At the r²SCAN level, Ba3Ni17Ga10 in P-3m1 (remark: the magnetic order is undecided) shows a maximum local magnetic moment of 0.07 μ_B, a magnetization of 0.00 T, an absolute spin polarisation at the Fermi level of 0.00 % and a magnetic energy difference ΔE = E_other − E_FM (lowest-energy other order) of 1 meV per magnetic atom.
At the r²SCAN+rVV10 level, Ge46As5Sb19Te30 glass (at.%) (remark: a learned potential made the glass) shows a specific heat capacity in the harmonic approximation at 100 K of 0.189 J/g·K, a specific heat capacity in the harmonic approximation at 150 K of 0.219 J/g·K, a specific heat capacity in the harmonic approximation at 200 K of 0.232 J/g·K, a specific heat capacity in the harmonic approximation at 250 K of 0.239 J/g·K, a specific heat capacity in the harmonic approximation at 300 K of 0.243 J/g·K and a specific heat capacity in the harmonic approximation at 400 K of 0.247 J/g·K.
According to PBEsol, ordered ZrZnAl0.5In1.5 in Fmmm, No. 69 has a bulk elastic modulus of 101 GPa.
According to r²SCAN, NpPtCaO6 in P-31c, No. 163 has an E_form of -2.34 eV/atom.
According to r²SCAN, In5Pd4Ba2 in Fmmm, No. 69 has a spectral width of the hyperbolic regime of 0.00 eV and a mean imaginary dielectric constant ε₂ due to interband transitions at wavelengths of 800 to 2500 nm of 38.
According to r²SCAN, ordered Ag2Se0.5S0.5 in P4mm, No. 99 has a largest ω_LO among the polar modes of 286 1/cm.
At the r²SCAN+rVV10 level, ordered SnSe1.5S0.5 in Pm, No. 6 shows a constant-volume specific heat capacity at 298 K of 0.280 J/g·K.
According to r²SCAN, the (100) surface of HgHo in Pm-3m, No. 221 (Ho-terminated, with Hg beneath and, on the other side, Hg-terminated, with Ho beneath) has an average surface formation energy of 1.31 J/m^2 and an average isotropic surface stress (positive = tensile) of 0.6 N/m.